r2SCAN+U run on Cu2 La1 O3 in #65 finished: volume of the conventional unit cell (12 atoms) = 161.0 Å³
DFT-r2SCAN run on Cu1 Nb6 Ru5 in #71 finished: conventional cell volume = 375.6 Å³, number of atoms in the cell = 24, volume per atom = 15.65 Å³
DFT (LDA) run on H1 I1 S1 Sr1 in #186 (remark: doubtful: it relaxed to a cell whose proportions differ from the given one's by over 8%) finished: unit-cell volume (Z = 2) = 219.6 Å³
DFT-PBEsol run on Ag1 Os2 Pr5 in #140 finished: unit-cell volume = 849.9 Å³, number of formula units Z = 4, volume per atom = 26.56 Å³
DFT-PBEsol run on Cl3 In1 in #12 finished: cell volume (16 atoms) = 459.4 Å³
revPBE+D3(BJ) run on Ag1 I1 O4 in #121 finished: conventional cell volume (12 atoms) = 199.6 Å³, volume per atom = 16.64 Å³
DFT-r2SCAN run on Mo10 Nb3 Ta1 Ti2 in #47 finished: unit-cell volume = 258.7 Å³, number of formula units Z = 1
DFT-r2SCAN run on LiSr2Mg7P2 in P4/nmm finished: conventional cell volume (Z = 2) = 545.8 Å³